Computed values

PbGeSi8 (R3m) was studied in GFN1-xTB (tight binding), where its calculated band gap equals 0.0 eV.
Within r2SCAN, Ba3YbTa2O9 (P-3m1, trigonal) is found to have a calculated band gap of 0.0 eV.
Y2O3 (R-3c) was studied in PBEsol, where its calculated band gap equals 4.4 eV. In experiments on Y2O3 (Ia-3), the band gap is 5.8 eV.
Within PBEsol, Sc2TaNbO8 (Pnc2, orthorhombic) (+1.2% (001) biaxial strain) is found to have a calculated band gap of 2.9 eV.
The (111) surface plane of K2PtCl6-type K2TiCl6 (5.6 Å thick) was studied in HISS, where its calculated band gap equals 4.3 eV.
Cd4SeTe3 (Pm, monoclinic) (-1% (001) biaxial strain) was studied in r2SCAN, where its calculated band gap equals 0.9 eV.
Na2TeO4 (P21/c, monoclinic) was studied in HSE06, where its calculated band gap equals 3.9 eV.
Within PBEsol, FeCoGe4 (Cmmm) is found to have a calculated band gap of 0.0 eV.
CaCuW2O8 (P-1, triclinic) was studied in r²SCAN+U, where its calculated band gap equals 2.1 eV.
Within r²SCAN+U, Cs3MnF6 (I4/mmm) is found to have a calculated band gap of 1.6 eV.
YRh2GaSi (P4/nmm, tetragonal) was studied in r2SCAN, where its calculated band gap equals 0.0 eV.
LuAgO2 (P63/mmc, hexagonal) (sheared by +3.38% between the [0001] and [1-100] axes) was studied in PBEsol, where its calculated band gap equals 2.2 eV.
Within HSE06, Hf3SnS8 (P2) is found to have a calculated band gap of 1.0 eV.
Ga2Al2PSb3 (P1) (P1 order with 42% unlike pairs) was studied in B3LYP, where its calculated band gap equals 1.4 eV.
Ga7TcSi8O28 (P1, triclinic) was studied in HSE06, where its calculated band gap equals 2.7 eV.
Within HSE06, LiCuGa2Te4 (I-4, tetragonal) is found to have a calculated band gap of 1.8 eV.